trigonal In₆P₃NSb₂ (space group P3m1) / HISS / volume of the conventional unit cell: 314.2 Å³ / number of atoms in the cell: 12
tetragonal Pb₂MnO₂Cl₂ (space group I4/mmm) / rVV10 / volume of the unit cell (14 atoms): 272.1 Å³ / volume per atom: 19.44 Å³
K6Ti2O7 (space group P21/c) / r²SCAN / unit-cell volume (30 atoms): 572.4 Å³ / volume per atom: 19.08 Å³
orthorhombic Lu₂Co₅RuB₄ (lutetium cobalt ruthenium boride) (space group Cmmm) / PBEsol / unit cell volume (Z = 2): 257.2 Å³
MnP-type CrP (space group Pnma) / SevenNet-l3i5 (machine-learned potential) / cell volume V: 97.10 Å³ / number of formula units Z: 4
cubic Rh-Cu compound RhCu₇ (space group Fm3̄m) / r²SCAN / volume of the unit cell: 382.9 Å³ / number of atoms in the cell: 32
hexagonal K₂LiAs (potassium lithium arsenide) (space group P6₃/mmc) / PET-MAD-S 1.6 (machine-learned potential) / unit cell volume: 237.8 Å³ / number of formula units Z: 2 / volume per atom: 29.73 Å³
CsCl-type TiFe / LDA / unit cell volume: 24.04 Å³ / number of atoms in the cell: 2 / volume per atom: 12.02 Å³
monoclinic Ni-Ag-Zn-Bi compound NiAgZnBi₂ (space group Cm) / r2SCAN+rVV10 / volume of the unit cell: 833.2 Å³ / number of formula units Z: 8
Au2In2Sb (space group P-3m1) / HSE06 / unit cell volume: 120.8 Å³ / number of formula units Z: 1
hexagonal K-Co-In compound KCo₂In₉ (space group P6/mmm) / PBEsol / volume of the unit cell (Z = 1): 273.7 Å³ / volume per atom: 22.81 Å³
monoclinic MgCd₃S₂TeSe (space group Cm) / r²SCAN / volume of the unit cell: 445.5 Å³ / number of formula units Z: 2